Computed values

Crystal, Space group, System, Method, Result
C₂₀H₁₀Cl₂N₂O₂, "P-1, triclinic", -, r2SCAN+rVV10, carbon 2p occupation number per atom 2.6; centre of gravity of the occupied C 2p states with respect to the top of the valence band -5.54 eV; hydrogen 1s occupation number per atom 0.6; centre of gravity of the occupied H 1s states with respect to the top of the valence band -6.79 eV; oxygen 2p occupation number per atom 4.7; centre of gravity of the occupied O 2p states with respect to the top of the valence band -3.71 eV
TiAgZn₂, "Fm-3m, cubic", on the lattice of ZrAgZn2, PET-OMat-S (machine-learned potential), minimum optical phonon frequency ω_min at the Γ point (imaginary modes negative) 109.3 cm^-1
Sc₂CuGa₃, "P3m1, trigonal", -, DFT (PBEsol), minimum optical phonon frequency ω_min at the Γ point (imaginary modes negative) 120.1 cm^-1; 300 K lattice-scattering resistivity in the basal plane 15.45 μΩ-cm; phonon-induced electrical resistivity in the c direction at 300 K 48.05 μΩ-cm; electron-phonon coupling constant λ 0.113; electron MFP at 300 K 17.59 nm
Ti3NbB4, Pm, -, r2SCAN meta-GGA, "Drude plasma frequency 4.26 eV; vF,rms 4.22 ×10⁵ m/s; resistivity–mean free path product (ρλ) 11.8 ×10⁻¹⁶ Ω m²; smallest principal plasma frequency 3.06 eV; max. plasma freq. 5.79 eV; product of resistivity and electron mean free path along the most favourable axis 6.41 ×10⁻¹⁶ Ω m²"
SrCo₄Ge₆, "I-42m, tetragonal", -, r2SCAN meta-GGA, mean Sr Bader volume 15.9 Å³; mean Co Bader volume 12.5 Å³; mean Ge Bader volume 17.4 Å³
RbBe2NpCl8, R-3, -, r2SCAN+rVV10, ΔEf -2.05 eV per atom
TiMo₂GaC₂, "P6₃/mmc, hexagonal", -, r2SCAN meta-GGA, R(450 nm) 50 %; R(550 nm) 47 %; R(633 nm) 50 %; R(650 nm) 49 %
Sr₂TiRuO₆, "P4/mmm, tetragonal", -, r2SCAN meta-GGA, magnetic moment per atom 0.20 μ_B/atom
La₂GaGe₆, "C2/m, monoclinic", -, r2SCAN meta-GGA, electric field gradient Vzz at La -4.30 ×10²¹ V/m²; EFG asymmetry parameter η at the La site 0.95; absolute value of eQV_zz/h at the lanthanum nucleus 21.4 MHz; highest pure quadrupole resonance frequency of lanthanum 4.15 MHz; electric field gradient Vzz at Ga -3.97 ×10²¹ V/m²; EFG asymmetry parameter η at the Ga site 0.31
Mg(OH)F, Pnma, "(001) surface, ending in H over half a plane of F, O and 2 Mg, from the bulk band edges", HSE06 hybrid DFT, surface ionization energy 7.73 eV
C₁₆H₁₅BrN₂OS₂, "P-1, triclinic", -, r2SCAN+rVV10 shifted to the HSE06 gap, "threshold energy for direct absorption of 1 per micrometer 2.99 eV; calculated absorption threshold measured from the band-gap energy 0.13 eV; threshold energy for direct absorption of 10 per micrometer 3.15 eV; linear absorption coefficient (direct transitions, 589 nm) 0.00 per μm; ideal solar cell efficiency η (thickness L = 0.5 μm, direct absorption) 4.5 %"
L12 Ni₃Ge, -, "(100) surface plane, outermost layer NiGe, subsurface 2 Ni", r2SCAN meta-GGA, work function φ 4.49 eV
Al₂SiO₅, "Pnnm, orthorhombic", "Er_Al defect, site 4e at 0 0 0.24, in the growth that favours it most", r2SCAN with HSE06 band edges, defect formation energy with EF halfway between the VBM and CBM 2.14 eV
MgZrPtAg, "F-43m, cubic", -, r2SCAN meta-GGA, "CIE L* 75; CIELAB a* (+ red, − green) -1; b* (CIELAB color) 5; chroma C* 5"
InGe₂NbO₈, "I-4m2, tetragonal", -, r2SCAN meta-GGA, ordinary refractive index 2.092; index of refraction for c-polarized light 2.212
AlAsO₃, "R-3, rhombohedral", -, r2SCAN meta-GGA, shear elastic modulus 31 GPa; Young's modulus of elasticity 74 GPa